First-principles data

Formula; Space group; Functional; Result
CuSeO4; C2/c; DFT-r2SCAN; "conduction-band density-of-states effective mass 5.6 m₀; conduction-band effective DOS at 300 K 3.4e+20 cm^-3; energy distance to the next-lowest conduction band with the same spin orientation 0.00 eV; ΔE from CBM to opposite-spin CBM 1.46 eV; hole mass 2.7 m₀; density of states effective mass of holes 1.7 m₀"
PdBiAgSe3; P212121; r2SCAN+rVV10; "conduction-band density-of-states effective mass 0.72 m₀; conduction-band effective DOS at 300 K 1.5e+19 cm^-3; energy separation to the next conduction band 0.34 eV; hole mass 1.2 m₀; density of states effective mass of holes 3.8 m₀; NV (300 K) 1.9e+20 cm^-3"